First-principles data

1. crystalline Mo on amorphous ZrO2 with 2 O/nm² between them: DFT (r2SCAN) (remark: a learned potential made the glass) work function of the parted electrode 4.888 eV, unrelaxed work of separation 2.444 J/m²
2. CdKAs (#129): hybrid DFT (HSE06) calculated smallest direct gap 0.964 eV
3. AgB$_{4}$O$_{6}$F (#5): DFT (r2SCAN) (remark: signs depend on the cell's orientation) piezoelectric stress coefficient (e34) -0.01 C/m², piezoelectric stress coefficient (e36) 0.09 C/m²
4. Sc3Ni2Ga (P4/mmm), (101) surface, 12.0 Å film: DFT (r2SCAN) work function 3.65 eV
5. InZnZr$_{3}$ (#11): DFT (r2SCAN) elastic constant (C11) 152 GPa, elastic constant (C12) 101 GPa, elastic constant (C13) 49.1 GPa, elastic constant (C22) 151 GPa, elastic constant (C23) 63.6 GPa, elastic constant (C33) 214 GPa
6. RbNaCdTe2 (I-4m2): r2SCAN+rVV10 calculated least direct gap with spin-orbit coupling 1.36 eV
7. Zr2TiN (Immm): DFT (r2SCAN) magnetic moment 0.00 μB per atom
8. Ni$_{2}$Mn (#141): DFT (r2SCAN) bulk modulus 174 GPa
9. ScRbPo$_{2}$ (#166): hybrid DFT (HSE06) calculated band gap 1.33 eV
10. BiAgCs$_{2}$ (#63): r2SCAN+rVV10 magnetic moment 0.00 μB per atom
11. InGaNAs (R3m): MACE-MPA-0 (machine-learned potential) lowest optical phonon at the zone centre (negative if imaginary) 35.54 cm⁻¹
12. Sb$_{3}$GaP$_{4}$ (#6): DFT (LDA) calculated band gap 0.00 eV
13. ordered Ga$_{0.2}$Al$_{0.8}$P$_{0.2}$As$_{0.8}$ (100) surface (#44), thickness t = 8.0 Å: vdW-DF-cx (remark: doubtful: it includes the strain energy of another functional's geometry) surface energy 0.92 J/m²
14. ThNBr (#129), $\mathrm{Br_{N}}$, defect formation energy minimized over growth conditions: r2SCAN+rVV10 with HSE06 band edges (remark: further charges may be stable) formation energy with Fermi level in mid gap 1.54 eV
15. RhBr3 (C2/m): hybrid DFT (HSE06) electronic permittivity 5.43, refractive index 2.33, birefringence 0.408, reflectance below the gap 0.160, electronic polarisability 14.7 Å³ per formula unit
16. Ni$_{3}$Mo$_{2}$O$_{11}$Se (#2): r2SCAN+U other spins edge below the valence band top 0.29 eV, other spins edge above the conduction band bottom 0.10 eV
17. C$_{6}$H$_{5}$BKN$_{3}$ (#2): r2SCAN+rVV10 shifted to the HSE06 gap refractive index at long wavelengths 1.59, electronic permittivity 2.54, refractive index at 589 nm 1.61, birefringence at long wavelengths 0.124, birefringence at 589 nm 0.136, Abbe number 40
18. C$_{15}$H$_{18}$N$_{2}$O$_{5}$ (#2): r2SCAN+rVV10 distance to the next valence band 0.04 eV
19. monoclinic Ti$_{3}$Bi$_{4}$O$_{12}$, at T = 300 K: DFT (r2SCAN) lattice thermal conductivity within one 100 nm grain (a) 0.86 W/(m K), lattice thermal conductivity within one 100 nm grain (b) 1.4 W/(m K), lattice thermal conductivity within one 100 nm grain (c) 1.5 W/(m K)
20. HgCdMgS$_{3}$ (010) surface (#44), thickness t = 4.1 Å: hybrid DFT (HSE06) calculated band gap 2.84 eV
21. MnTiGe (#189): DFT (r2SCAN) mean spins with what they induce (Mn) 2.58 μB
22. InAlTe3 (C2/m): MACE-MPA-0+D3(BJ) (machine-learned potential) (remark: without LO-TO splitting) highest zone-center phonon 304 cm⁻¹
23. ZnLaAs (#156): DFT (r2SCAN) formation energy -1.01 eV per atom
24. RuCo$_{6}$Cr$_{5}$ (#65): DFT (r2SCAN) site moments (Ru) 1.09 μB
25. Y$_{3}$LaS$_{6}$ (30$\bar{1}$) surface (#11), terminated by S over 2 S, from the bulk band edges: hybrid DFT (HSE06) surface electron affinity 4.74 eV
26. ScGe (#141): DFT (r2SCAN) colour CIELAB (L*) 74, colour CIELAB (a*) 0.00, colour CIELAB (b*) 0.00, colour CIELAB (C*) 0.00
27. Sn$_{4}$RhNi (#123): DFT (r2SCAN) resistivity times mean free path along worst axis 19.6 ×10⁻¹⁶ Ω m²
28. Ga$_{2}$PtBa$_{3}$ (#15): DFT (r2SCAN) field gradient Vzz (Ga) -8.12 ×10²¹ V/m², field gradient's asymmetry (Ga) 0.20, quadrupole coupling size (Ga) 33.6 MHz, highest NQR line (Ga) 16.9 MHz
29. Sn$_{2}$Ru$_{2}$CeLa (#8): DFT (r2SCAN) electrons per atom (filled shells, Sn 5p) 2.7, band centre from the Fermi level (filled shells, Sn 5p) -2.74 eV
30. Ca$_{2}$YbB$_{2}$O$_{6}$ (#12): DFT (r2SCAN) states at the Fermi level per eV per atom of its element (Ca 3d) 0.007, states at the Fermi level per eV per atom of its element (Yb 5d) 0.004, states at the Fermi level per eV per atom of its element (Yb 4f) 1.93, states at the Fermi level per eV per atom of its element (B 2p) 0.003, states at the Fermi level per eV per atom of its element (O 2p) 0.004
31. ZnHg$_{2}$O$_{3}$ (#9): r2SCAN+rVV10 formation energy -0.79 eV per atom
32. AgSi$_{2}$BO$_{6}$ (#15), at T = 600 K: DFT (r2SCAN) cubic forces at classical thermal displacements percent of harmonic 19, four phonon percent of heat carrying phonons scattering 24, tunnelling percent of conductivity 37